First-principles data

According to r²SCAN+rVV10 shifted to the HSE06 gap, Cs2TaI4Br2 [C2/m] has a calculated onset above band gap of 1.14 eV, an onset of direct absorption at 10 per μm of 2.52 eV, a direct absorption at 589 nm of 0.20 per μm and an efficiency of an ideal solar cell 0.5 μm thick by direct absorption of 7.3 %. At the r²SCAN shifted to the HSE06 gap level, Fr$_{2}$HgF$_{5}$ [P4/mmm] shows a calculated onset above band gap of 0.58 eV, an onset of direct absorption at 10 per μm of 2.25 eV, a direct absorption at 589 nm of 0.00 per μm and an efficiency of an ideal solar cell 0.5 μm thick by direct absorption of 3.8 %. At the r²SCAN shifted to the HSE06 gap level, YAgSe$_{2}$ [P-42$_{1}$m] shows a calculated onset above band gap of 0.53 eV, an onset of direct absorption at 10 per μm of 3.03 eV, a direct absorption at 589 nm of 0.0078 per μm and an efficiency of an ideal solar cell 0.5 μm thick by direct absorption of 11.0 %. At the r²SCAN+U shifted to the HSE06 gap level, LaCoIrO$_{6}$ [P312] shows a calculated onset above band gap of 0.07 eV, an onset of direct absorption at 10 per μm of 2.12 eV, a direct absorption at 589 nm of 8.6 per μm and an efficiency of an ideal solar cell 0.5 μm thick by direct absorption of 26.1 %. At the r²SCAN shifted to the HSE06 gap level, YAuSnS$_{3}$ [Cmcm] shows a calculated onset above band gap of 0.65 eV, an onset of direct absorption at 10 per μm of 2.27 eV, a direct absorption at 589 nm of 1.7 per μm and an efficiency of an ideal solar cell 0.5 μm thick by direct absorption of 17.2 %. According to r²SCAN shifted to the HSE06 gap, Na2CaPbO4 [P2/m] has a calculated onset above band gap of 0.27 eV, an onset of direct absorption at 10 per μm of 3.68 eV, a direct absorption at 589 nm of 0.00 per μm and an efficiency of an ideal solar cell 0.5 μm thick by direct absorption of 7.6 %. At the r²SCAN+rVV10 shifted to the HSE06 gap level, IrI₃ (iridium triiodide) [#12] shows a calculated onset above band gap of 0.15 eV, an onset of direct absorption at 10 per μm of 2.68 eV, a direct absorption at 589 nm of 0.00 per μm and an efficiency of an ideal solar cell 0.5 μm thick by direct absorption of 13.7 %. According to r²SCAN+rVV10 shifted to the HSE06 gap, K$_{2}$PdBr$_{4}$Cl$_{2}$ [C2/m] has a calculated onset above band gap of 0.60 eV, an onset of direct absorption at 10 per μm of 2.34 eV, a direct absorption at 589 nm of 2.3 per μm and an efficiency of an ideal solar cell 0.5 μm thick by direct absorption of 14.9 %. At the r²SCAN+rVV10 shifted to the HSE06 gap level, Tl$_{3}$YU$_{2}$Te$_{6}$ [C2/m] shows a calculated onset above band gap of 0.14 eV, an onset of direct absorption at 10 per μm of 1.51 eV, a direct absorption at 589 nm of 14 per μm and an efficiency of an ideal solar cell 0.5 μm thick by direct absorption of 28.7 %. According to r²SCAN shifted to the HSE06 gap+SOC, Tl2HgGeTe4 [I-42m] has a calculated onset above band gap of 0.40 eV, an onset of direct absorption at 10 per μm of 1.29 eV, a direct absorption at 589 nm of 25 per μm and an efficiency of an ideal solar cell 0.5 μm thick by direct absorption of 5.7 %. According to r²SCAN shifted to the HSE06 gap, InIrSe$_{3}$ [R-3] has a calculated onset above band gap of 0.09 eV, an onset of direct absorption at 10 per μm of 1.84 eV, a direct absorption at 589 nm of 31 per μm and an efficiency of an ideal solar cell 0.5 μm thick by direct absorption of 29.6 %. At the r²SCAN+U shifted to the HSE06 gap level, Sr$_{2}$MnTaO$_{6}$ [C2/m] shows a calculated onset above band gap of 0.44 eV, an onset of direct absorption at 10 per μm of 4.58 eV, a direct absorption at 589 nm of 0.00 per μm and an efficiency of an ideal solar cell 0.5 μm thick by direct absorption of 4.5 %. According to r²SCAN+U shifted to the HSE06 gap, Na$_{3}$Fe$_{2}$SnO$_{6}$ [C2] has a calculated onset above band gap of 0.00 eV, an onset of direct absorption at 10 per μm of 1.94 eV and an efficiency of an ideal solar cell 0.5 μm thick by direct absorption of 11.8 %. At the r²SCAN+rVV10 shifted to the HSE06 gap level, C$_{12}$H$_{8}$Cl$_{2}$N$_{2}$ [P2$_{1}$/c] shows a calculated onset above band gap of 0.38 eV, an onset of direct absorption at 10 per μm of 3.50 eV and a direct absorption at 589 nm of 0.00 per μm. At the r²SCAN+rVV10 shifted to the HSE06 gap level, RaTe$_{2}$ [C2/c] shows a calculated onset above band gap of 0.25 eV, an onset of direct absorption at 10 per μm of 1.43 eV and an efficiency of an ideal solar cell 0.5 μm thick by direct absorption of 25.8 %. At the r²SCAN+rVV10 shifted to the HSE06 gap level, ReF6 [Pnma] shows a calculated onset above band gap of 0.03 eV, an onset of direct absorption at 10 per μm of 1.99 eV, a direct absorption at 589 nm of 12 per μm and an efficiency of an ideal solar cell 0.5 μm thick by direct absorption of 11.4 %. According to r²SCAN shifted to the HSE06 gap+SOC, Rb$_{3}$AgNp$_{2}$O$_{9}$ [P-3m1] has a calculated onset above band gap of 0.13 eV, an onset of direct absorption at 10 per μm of 2.85 eV, a direct absorption at 589 nm of 5.5 per μm and an efficiency of an ideal solar cell 0.5 μm thick by direct absorption of 20.4 %. According to r²SCAN shifted to the HSE06 gap+SOC, defect chalcopyrite CdGa2Te4 [I-4] has a calculated onset above band gap of 0.13 eV, an onset of direct absorption at 10 per μm of 2.47 eV, a direct absorption at 589 nm of 2.4 per μm and an efficiency of an ideal solar cell 0.5 μm thick by direct absorption of 24.3 %. According to r²SCAN+U shifted to the HSE06 gap, Ce$_{3}$NbO$_{7}$ [Cmcm] has a calculated onset above band gap of 0.02 eV, an onset of direct absorption at 10 per μm of 5.48 eV, a direct absorption at 589 nm of 1.4 per μm and an efficiency of an ideal solar cell 0.5 μm thick by direct absorption of 17.9 %. At the r²SCAN shifted to the HSE06 gap level, YHPo [P-6m2] shows a calculated onset above band gap of 0.17 eV, an onset of direct absorption at 10 per μm of 2.77 eV, a direct absorption at 589 nm of 0.00 per μm and an efficiency of an ideal solar cell 0.5 μm thick by direct absorption of 16.8 %. According to r²SCAN+rVV10 shifted to the HSE06 gap, Rb$_{2}$PbU$_{3}$S$_{8}$ [R3m] has a calculated onset above band gap of 0.14 eV, an onset of direct absorption at 10 per μm of 2.34 eV, a direct absorption at 589 nm of 0.00 per μm and an efficiency of an ideal solar cell 0.5 μm thick by direct absorption of 15.6 %. According to r²SCAN+rVV10 shifted to the HSE06 gap, ZnF6 [P-1] has a calculated onset above band gap of 0.09 eV, an onset of direct absorption at 10 per μm of 4.32 eV, a direct absorption at 589 nm of 0.00 per μm and an efficiency of an ideal solar cell 0.5 μm thick by direct absorption of 0.3 %. At the r²SCAN shifted to the HSE06 gap level, Ag$_{3}$Cl$_{2}$F [Cmc2$_{1}$] shows a calculated onset above band gap of 0.89 eV, an onset of direct absorption at 10 per μm of 4.25 eV, a direct absorption at 589 nm of 0.00 per μm and an efficiency of an ideal solar cell 0.5 μm thick by direct absorption of 6.7 %. At the r²SCAN+rVV10 shifted to the HSE06 gap level, Li$_{3}$LaY$_{2}$Te$_{6}$ [C2/m] shows a calculated onset above band gap of 1.12 eV, an onset of direct absorption at 10 per μm of 2.83 eV, a direct absorption at 589 nm of 0.00 per μm and an efficiency of an ideal solar cell 0.5 μm thick by direct absorption of 5.8 %. At the r²SCAN+rVV10 shifted to the HSE06 gap level, CeMgI$_{6}$ [P-31m] shows a calculated onset above band gap of 0.22 eV, an onset of direct absorption at 10 per μm of 2.09 eV, a direct absorption at 589 nm of 10 per μm and an efficiency of an ideal solar cell 0.5 μm thick by direct absorption of 23.3 %. At the r²SCAN+U shifted to the HSE06 gap level, MgZn4Co6O16 [Cm] shows a calculated onset above band gap of 0.06 eV, an onset of direct absorption at 10 per μm of 1.82 eV, a direct absorption at 589 nm of 14 per μm and an efficiency of an ideal solar cell 0.5 μm thick by direct absorption of 25.8 %. According to r²SCAN+U shifted to the HSE06 gap, Cr$_{2}$ReO$_{6}$ [P4$_{2}$/mnm] has a calculated onset above band gap of 0.49 eV, an onset of direct absorption at 10 per μm of 2.02 eV, a direct absorption at 589 nm of 9.2 per μm and an efficiency of an ideal solar cell 0.5 μm thick by direct absorption of 17.7 %. According to r²SCAN+rVV10 shifted to the HSE06 gap, PtTeBr2 [P-1] has a calculated onset above band gap of 0.40 eV, an onset of direct absorption at 10 per μm of 2.00 eV, a direct absorption at 589 nm of 19 per μm and an efficiency of an ideal solar cell 0.5 μm thick by direct absorption of 21.0 %. At the r²SCAN+rVV10 shifted to the HSE06 gap level, RbErP$_{2}$Se$_{7}$ [C2] (remark: 4f levels left out) shows a calculated onset above band gap of 0.14 eV, an onset of direct absorption at 10 per μm of 2.89 eV, a direct absorption at 589 nm of 0.00 per μm and an efficiency of an ideal solar cell 0.5 μm thick by direct absorption of 14.1 %. According to r²SCAN+rVV10 shifted to the HSE06 gap, the lead gallium uranium chloride PbGa₂UCl₈ [P2/m] has a calculated onset above band gap of 0.41 eV, an onset of direct absorption at 10 per μm of 4.86 eV, a direct absorption at 589 nm of 0.00 per μm and an efficiency of an ideal solar cell 0.5 μm thick by direct absorption of 5.4 %. According to r²SCAN+rVV10 shifted to the HSE06 gap, Rb2PbSn2S4 [C2/m] has a calculated onset above band gap of 0.08 eV, a direct absorption at 589 nm of 7.0 per μm and an efficiency of an ideal solar cell 0.5 μm thick by direct absorption of 30.5 %. At the r²SCAN+rVV10 shifted to the HSE06 gap level, GaSiS3 [P-31m] shows a calculated onset above band gap of 0.43 eV, an onset of direct absorption at 10 per μm of 2.75 eV, a direct absorption at 589 nm of 0.00 per μm and an efficiency of an ideal solar cell 0.5 μm thick by direct absorption of 7.8 %.